First-principles data

When SrCu₂InS₄ in I4̄2m, #121 is calculated with r2SCAN, the unit-cell volume (16 atoms) is 334.7 Å³.
When BaZn₂GaSn in I4mm, #107 is calculated with SevenNet-0 (machine-learned potential) (remark: doubtful: it relaxed to a cell whose proportions differ from the given one's by over 8%), the unit-cell volume is 244.6 Å³ and the number of atoms in the cell is 10.
We ran r2SCAN on V₂MoZn in Fm3̄m, #225 and found that its unit-cell volume (16 atoms) is 228.0 Å³ and its volume per atom is 14.25 Å³.
When YBr₂F in P6₃/mmc, #194 is calculated with r²SCAN+rVV10, the unit-cell volume (8 atoms) is 189.4 Å³.
We ran CAM-B3LYP on PbHg₅S₂Te₄ in P3m1, #156 and found that its unit-cell volume is 406.5 Å³, its number of atoms in the cell is 12 and its volume per atom is 33.87 Å³.
When CrFePd2Pt4 in P4/mmm is calculated with r2SCAN, the unit-cell volume (8 atoms) is 117.6 Å³ and the volume per atom is 14.70 Å³.
When LuBiK₂F₈ in P4/mmm, #123 is calculated with SevenNet-0 (machine-learned potential), the unit-cell volume (24 atoms) is 379.6 Å³.
We ran r²SCAN+rVV10 on beta-magnesium silver antimonide in P4/nmm, #129 and found that its unit-cell volume (Z = 2) is 131.2 Å³ and its volume per atom is 21.87 Å³.